{"compound": "ZnAgSr4", "space_group": "#123", "method": "r2SCAN", "ε_2 at 3 eV excluding the intraband (Drude) term": 3.9, "ε_2 at 5 eV excluding the intraband (Drude) term": 3.2}
{"compound": "AgPtRh2Ba6", "space_group": "#146", "method": "r2SCAN", "stiffness coefficient c15 [GPa]": 0.9}
{"compound": "GaBeCuSe3", "space_group": "#8", "method": "r2SCAN with spin–orbit coupling", "remark": "The undoped crystal's own electrons and holes change the coefficient by 10 μV/K or more up to 10¹⁸ per cm³ at 900 K, and the second set's often at heavier doping and lower temperature too. Those values hang on the gap, and on giving electrons and holes the same relaxation time. r2SCAN usually makes a gap too narrow. HSE06 gives these bands a gap of 1.78 eV", "intrinsic σ/τ at 600 K [×10¹⁸ per Ω m s]": 0.00031, "intrinsic σ/τ at 900 K [×10¹⁸ per Ω m s]": 0.016}
{"compound": "In5Ho3", "space_group": "#63", "method": "r2SCAN", "density of states at the Fermi level [per eV per atom]": 0.45}
{"compound": "Fm-3m PbS(100)/Pnma Sb2Se3(100) interface", "method": "r2SCAN+rVV10 with HSE06 band edges", "band offset VBM(PbS) − VBM(Sb2Se3) [eV]": 1.04}
{"compound": "P21/c MoO2(010) on top of P-3m1 ZrS2(0001)", "method": "r2SCAN+rVV10", "shortest interfacial contact distance [Å]": 2.89, "interface dipole (ID) [eV]": 0.677}
{"compound": "SrWN3", "space_group": "P21/c", "system": "(010) surface", "method": "r2SCAN+rVV10", "remark": "may be polar", "surface energy σ [J/m^2]": 0.89}
{"compound": "MgSb2F12", "space_group": "#5", "method": "r2SCAN+rVV10 and r2SCAN", "remark": "signs depend on the cell's orientation", "e14 [C m⁻²]": 0.03, "e16 [C m⁻²]": 0.05, "e21 [C m⁻²]": 0.06, "e22 [C m⁻²]": -0.06, "e23 [C m⁻²]": 0.01, "e25 [C m⁻²]": -0.05}
{"compound": "Mg4LaAg", "space_group": "P4/mmm", "method": "PBEsol", "lowest Γ-point phonon frequency excluding acoustic modes (imaginary reported as negative) [cm^-1]": 63.82}
{"compound": "Sr2ZnMoN4", "space_group": "Pmmn", "method": "r2SCAN shifted to the HSE06 gap", "calculated offset of the absorption onset above the band gap [eV]": 0.18, "direct absorption edge (α = 10 μm⁻¹) [eV]": 3.84, "α_dir(589 nm) [per μm]": 0.00, "η_max of an ideal 0.5 μm thick solar cell (direct transitions only) [%]": 9.4}
{"compound": "C12H12CuN4O4", "space_group": "C2/c", "method": "r2SCAN+rVV10", "energy above the convex hull [meV atom⁻¹]": 189, "E_coh per atom [eV atom⁻¹]": 5.00, "density [g/cm³]": 1.83}
{"compound": "HfCoZn3", "space_group": "P21/m", "method": "r2SCAN", "closest Co–Zn contact distance [Å]": 2.46, "closest Hf–Co contact distance [Å]": 2.51}